DFT results

Ti3TeI4Br3 in P3m1 was studied in HSE06, where its maximum absolute local magnetic moment on Ti (atomic-sphere integration) equals 0.88 μ_B.
PtIr5W2 in #38 was studied in r2SCAN, where its reflectance at 450 nm equals 59 %, its reflectance at 550 nm equals 58 %, its reflectance at 633 nm equals 55 % and its reflectance at 650 nm equals 55 %.
AgK5O2Cl2 in #65 was studied in r2SCAN+rVV10 shifted to the HSE06 gap, where its refractive index extrapolated to infinite wavelength equals 1.67, its high-frequency dielectric constant ε∞ equals 2.80, its n at 589 nm equals 1.71, its long-wavelength Δn equals 0.067, its birefringence at a wavelength of 589 nm equals 0.077 and its Vd equals 27.
hexagonal Nb2AlC(0001) grown on rhombohedral GaF3(0001), lattice match 2 was studied in r2SCAN+rVV10 (remark: this method failed a lab check: work of separation), where its work of separation equals 3.00 J m-2.
europium oxyiodide in #129 was studied in r2SCAN+rVV10, where its bare Drude plasma energy equals 1.08 eV, its lowest of the three principal unscreened plasma energies equals 0.61 eV, its position of the lowest plasmon resonance equals 15.50 eV, its opaque-surface solar absorptance α_sol equals 86 %, its T_vis of a 10 nm film equals 92 % and its spectral width of the indefinite-permittivity range equals 0.00 eV.
Within r2SCAN, Cu4Ni2Sc in #139 is found to have a Bader partial charge averaged over Sc sites of 1.63 e, a Bader partial charge averaged over Ni sites of -0.19 e and a Bader partial charge averaged over Cu sites of -0.31 e.
The (0001) surface plane of Ir2SrO6 in #162 was studied in RPBE, where its ΔE_O (RPBE) equals 2.379 eV, its DFT-RPBE OOH adsorption energy equals 3.10 eV and its DFT-RPBE adsorption energy of atomic oxygen minus that of OOH equals -0.72 eV.
Within r2SCAN, Ag2F5 in #2 (remark: without LO-TO splitting) is found to have a highest Γ-point phonon frequency of 578 1/cm.
Within PET-OMAD-S (machine-learned potential), KICl2 in P63/mmc is found to have an elastic stiffness constant C11 of 9.79 GPa, an elastic stiffness constant C12 of 12.87 GPa, an elastic stiffness constant C13 of 8.50 GPa, an elastic stiffness constant C33 of 25.31 GPa and an elastic stiffness constant C44 of -3.73 GPa.
The (001) surface plane of Zn4Ag in #12 (film 11.6 angstroms in thickness) was studied in HSE06 (remark: doubtful: it includes the strain energy of another functional's geometry), where its γ_surf equals 0.9 J m-2.
Fm-3m ScSe(100) on F-43m ScAuSn(110) was studied in r2SCAN+rVV10 with HSE06 band edges (remark: this method failed a lab check: a barrier's change between two metals on one substrate), where its n-SBH equals 0.35 eV and its p-SBH equals -0.20 eV.
Within PBEsol, full-Heusler Ga2RhLi is found to have a mean density of states in a window of roughly ±0.2 eV centred on EF of 0.374 states/eV per atom, an average electron speed at the Fermi level of 8.361 10⁵ m/s, a free-carrier plasma energy averaged over all directions of 7.418 eV and a direction-averaged ρλ of 8.018 10⁻¹⁶ Ω m².
MoSr2O4 in #56 was studied in r2SCAN+U, where its formation energy equals -2.8 eV atom⁻¹.
Cu2RhSn in P4/mmm was studied in r2SCAN, where its ratio of absorption cross-section to particle volume for a small sphere suspended in water at wavelengths of 400 to 700 nm equals 17 μm²/μm³ and its ratio of absorption cross-section to particle volume for a small sphere suspended in water at wavelengths of 700 to 1350 nm equals 6.6 μm²/μm³.
Gd2NiRu3 in R-3m was studied in r2SCAN, where its Js equals 1.53 T and its spin polarisation at the Fermi level equals -17 %.
GaCoMn2 in #216 was studied in MS-PBEl (remark: doubtful: the run may have ended in a false, metastable or unconverged electronic or spin state), where its R at 589 nm equals 51.23 %, its n at 589 nm equals 3.310, its 589 nm extinction coefficient equals 2.927, its n at 193 nm equals 1.633 and its 193 nm extinction coefficient equals 1.807.